DFT results

Crystal	Symmetry	Functional	Result
AlGaTiO5	Cmc21	r2SCAN	unit cell volume (Z = 4) 341.1 Å³
Cu2IrAg	P4/mmm	HSE06	unit cell volume (4 atoms) 54.56 Å³
ordered Sn0.75Si0.25	P-4m2	PBEsol+D3(BJ)	unit cell volume (4 atoms) 121.3 Å³
NiFe	P4/nmm	PBEsol	unit cell volume (4 atoms) 42.86 Å³; volume per atom 10.72 Å³
Pb3Th2Si3O13	P63	r2SCAN	unit cell volume 601.4 Å³; number of atoms in the cell 42
TiIrAl5	P4/mmm	r2SCAN	unit cell volume (Z = 1) 112.9 Å³
PdPtSbPb	P3m1	PET-MAD-S 1.6 (machine-learned potential)	unit cell volume 86.05 Å³; number of formula units Z 1
YPdAu2	Fmmm	r2SCAN	unit cell volume (16 atoms) 300.6 Å³